Calculated properties

| Compound | Functional | Remark | Result |
|---|---|---|---|
| hexagonal CdSe(0001)A on a trigonal Ge₂Sb₂Te₅(0001) substrate, fit 2 | r2SCAN+rVV10 | - | interfacial work of separation 0.362 J/m2; shortest nearest-neighbour distance across the interface 3.21 Å; interface dipole Δ 0.436 eV |
| cubic SrN₂O₆(100) on a tetragonal ZrGeO₄(001) substrate | r2SCAN+rVV10 | - | interfacial work of separation 0.50 J/m2; shortest nearest-neighbour distance across the interface 2.30 Å; interface dipole Δ 0.42 eV |
| cubic LaNi₂(100) on a hexagonal MnAs(101̄0) substrate | r2SCAN+rVV10 | - | interfacial work of separation 2.48 J/m2; shortest nearest-neighbour distance across the interface 2.25 Å; contact potential across the interface -1.46 eV |
| cubic YZn(100) on a cubic VIr₃(100) substrate | r2SCAN+rVV10 | - | interfacial work of separation 4.51 J/m2; shortest nearest-neighbour distance across the interface 2.55 Å; contact potential across the interface -1.88 eV |
| P4/mmm FePt(101) on I4/mmm ZrH2(101) | r2SCAN+rVV10 | - | interfacial work of separation 2.83 J/m2; shortest nearest-neighbour distance across the interface 1.93 Å; contact potential across the interface 0.95 eV |
| monoclinic Zn₃Mo₂O₉(102̄) on a TiO₂(110) (P4₂/mnm) substrate, fit 2 | r2SCAN+rVV10 | - | interfacial work of separation 0.811 J/m2; shortest nearest-neighbour distance across the interface 1.83 Å; interface dipole Δ 0.298 eV |
| CuPd(110) on Li₂O(111) | r2SCAN+rVV10 | this method failed a lab check: a work of adhesion's change between two substrates | interfacial work of separation 0.83 J/m2; work of adhesion (lesser of the work of separation and twice the metal surface energy) 0.83 J/m2; θc 125 ° |
| hexagonal Mg(0001) on an orthorhombic SrSn(010) substrate | r2SCAN+rVV10 | - | interfacial work of separation 0.748 J/m2; shortest nearest-neighbour distance across the interface 3.12 Å; contact potential across the interface 1.71 eV |
| R3m MoS2(0001) on Pna21 MgGeN2(010) | r2SCAN+rVV10 | - | interfacial work of separation 0.366 J/m2; shortest nearest-neighbour distance across the interface 3.07 Å; interface dipole Δ 0.113 eV |
| monoclinic La₂SiO₅(100) on a tetragonal CuGaSe₂(101) substrate | r2SCAN+rVV10 | - | interfacial work of separation 0.655 J/m2; shortest nearest-neighbour distance across the interface 1.96 Å; interface dipole Δ -1.63 eV |
| cubic Cu(100) on a hexagonal NiSb(101̄0) substrate | r2SCAN+rVV10 | - | interfacial work of separation 1.93 J/m2; shortest nearest-neighbour distance across the interface 2.49 Å; contact potential across the interface -0.178 eV |
| hexagonal LiPd(101̄0) on a tetragonal TiAl₃(001) substrate | r2SCAN+rVV10 | - | interfacial work of separation 4.04 J/m2; shortest nearest-neighbour distance across the interface 2.48 Å; contact potential across the interface 0.402 eV |
| Pmmn Cu3Al(100) on P213 PdGa(110) | r2SCAN+rVV10 | - | interfacial work of separation 2.73 J/m2; shortest nearest-neighbour distance across the interface 2.40 Å; contact potential across the interface 0.358 eV |
| cubic ZrC(100) on a cubic LaP(100) substrate | r2SCAN+rVV10 | this method failed a lab check: work of separation | interfacial work of separation 0.97 J/m2 |
| rhombohedral Ni₃Se₂(101̄1) on a hexagonal C(0001) substrate | r2SCAN+rVV10 | - | interfacial work of separation 0.36 J/m2; shortest nearest-neighbour distance across the interface 3.42 Å; contact potential across the interface 0.35 eV |
| cubic AlP(110) on a cubic BeTe(110) substrate | r2SCAN+rVV10 | - | interfacial work of separation 1.67 J/m2; shortest nearest-neighbour distance across the interface 2.15 Å; interface dipole Δ 0.0933 eV |
| tetragonal BaTiO₃(110) on a tetragonal Bi₂O₂Se(103) substrate | r2SCAN+rVV10 | - | interfacial work of separation 1.31 J/m2; shortest nearest-neighbour distance across the interface 1.85 Å; interface dipole Δ -0.267 eV |
| Pm-3n Nb3Pt(110) on P3121 GeO2(10-11) | r2SCAN+rVV10 | this method failed a lab check: work of separation | interfacial work of separation 3.24 J/m2 |
| cubic Al(111) on a trigonal MgBr₂(0001) substrate | r2SCAN+rVV10 | this method failed a lab check: work of separation | interfacial work of separation 0.230 J/m2 |
| Cmmm Ta5B6(111) on P63/mmc NbSe2(0001) | r2SCAN+rVV10 | - | interfacial work of separation 1.57 J/m2; shortest nearest-neighbour distance across the interface 2.09 Å; contact potential across the interface -1.33 eV |
| Ibam SiS2(110) on P63mc CdSe(10-10) | r2SCAN+rVV10 | - | interfacial work of separation 0.15 J/m2; shortest nearest-neighbour distance across the interface 3.23 Å; interface dipole Δ -0.22 eV |
| orthorhombic PtGe(001) on a monoclinic Al₂O₃(100) substrate | r2SCAN+rVV10 | this method failed a lab check: work of separation | interfacial work of separation 0.361 J/m2 |
| cubic YSe(100) on a hexagonal Tm(0001) substrate, fit 2 | r2SCAN+rVV10 | - | interfacial work of separation 1.54 J/m2; shortest nearest-neighbour distance across the interface 2.77 Å; contact potential across the interface -0.646 eV |
| cubic TbAs(100) on a cubic TiN(100) substrate, fit 2 | r2SCAN+rVV10 | - | interfacial work of separation 0.914 J/m2; shortest nearest-neighbour distance across the interface 2.61 Å; contact potential across the interface 1.15 eV |